Calculated properties

When BaPbSe₂ (R-3m) is calculated with PET-OMat-S (machine-learned potential), the cell volume (hexagonal axes, Z = 3) is 404.5 Å³ and the volume per atom is 33.71 Å³.
When Sr₂Co₂O₅ (Pmc2₁) is calculated with HSE06, the cell volume (Z = 4) is 478.4 Å³.
When Pb₂ZrTiO₆ (P4/mmm) is calculated with LDA+U, the cell volume is 130.0 Å³, the number of atoms in the cell is 10 and the volume per atom is 13.00 Å³.
When CaC₂ (P2) is calculated with r²SCANh, the cell volume (12 atoms) is 194.8 Å³.
When C₁₂H₁₇OP (P2₁) is calculated with r²SCAN+rVV10, the cell volume is 533.2 Å³, the number of atoms in the cell is 62 and the volume per atom is 8.600 Å³.
When Ba₂SrTi₃O₉ (Cmmm) is calculated with SevenNet-l3i5 (machine-learned potential), the cell volume (Z = 2) is 385.4 Å³.
When MgHf₃N₄ (Pm-3m) is calculated with r²SCAN, the cell volume (8 atoms) is 90.27 Å³ and the volume per atom is 11.28 Å³.
When Ca2MgRu2 (Immm) is calculated with r²SCAN, the cell volume is 218.4 Å³, the number of atoms in the cell is 10 and the volume per atom is 21.84 Å³.
When ZnNi₃O₄ (I4/mmm) is calculated with r²SCAN, the cell volume is 149.0 Å³ and the number of atoms in the cell is 16.
We ran r²SCAN on KIr₂B₂ (I4/mmm) and found that its cell volume is 182.1 Å³ and its number of atoms in the cell is 10.
When V₃Rh₂ (I4/mmm) is calculated with r²SCAN, the cell volume is 135.0 Å³, the number of formula units Z is 2 and the volume per atom is 13.50 Å³.
We ran HISS on Pd₉Al₂Sn (P-3m1) and found that its cell volume (Z = 1) is 179.8 Å³ and its volume per atom is 14.99 Å³.
We ran r²SCAN+rVV10 on Zr₁₀O₁₄N₂Se₃ (I-4m2) and found that its cell volume is 757.5 Å³ and its number of formula units Z is 2.
When Ti₃Mo₃Au₂ (R32) is calculated with r²SCAN, the cell volume (hexagonal axes, Z = 3) is 385.6 Å³ and the volume per atom is 16.06 Å³.
When Ca₂IrGaN (P4/mmm) is calculated with r²SCAN+SOC, the cell volume (5 atoms) is 95.29 Å³.
We ran GAM on HgIn4P4Se (R3m) and found that its cell volume (hexagonal axes, Z = 3) is 820.4 Å³.
We ran LDA on RuPtP (F-43m) and found that its cell volume (Z = 4) is 167.9 Å³.
We ran r²SCAN on YAu₂Al₂ (I4/mmm) and found that its cell volume is 196.5 Å³, its number of formula units Z is 2 and its volume per atom is 19.65 Å³.
We ran PET-OMat-S (machine-learned potential) on NiCdGa4Bi4 (C222) and found that its cell volume (20 atoms) is 514.6 Å³ and its volume per atom is 25.73 Å³.
We ran MACE-MPA-0 (machine-learned potential) on Cu₂GaBS₄ (I-42m) and found that its cell volume (Z = 2) is 265.6 Å³ and its volume per atom is 16.60 Å³.
We ran r²SCAN on Mo2N (I41/amd) and found that its cell volume (12 atoms) is 143.5 Å³.
We ran PBEsol on HfTaAg (P4/nmm) and found that its cell volume is 110.2 Å³ and its number of atoms in the cell is 6.
When Nb₄Ru₃Al (P4/mmm) is calculated with HSE06, the cell volume (Z = 1) is 128.4 Å³.
We ran r²SCAN+U on FeTa2VO8 (P2) and found that its cell volume is 131.3 Å³ and its number of formula units Z is 1.